MS1 gives Hf1 Se7 Te3 Zr4 in P3m1 an electronic DOS in a window of about ±0.4 eV centered on the Fermi energy of 0.205 states/eV per atom.
r2SCAN gives Al8 Co4 Hf1 in I4/mmm a L* (CIELAB colour) of 73, an a* (CIELAB colour) of 3, a color parameter b* of 2 and a chroma C* of 4.